Calculated properties

According to r2SCAN+SOC, V4Ta (I4/m) has a volume of the unit cell (10 atoms) of 142.7 Å³.

At the PBE level, CoCuKS3 (Cmcm) shows a conventional cell volume of 463.9 Å³ and a number of formula units Z of 4.

At the r2SCAN+rVV10 level, Na4Si5O12 (Ima2) shows a volume of the conventional unit cell (Z = 4) of 1126 Å³.

According to r²SCAN, PdMnAs (P-62m) has a cell volume (9 atoms) of 145.3 Å³.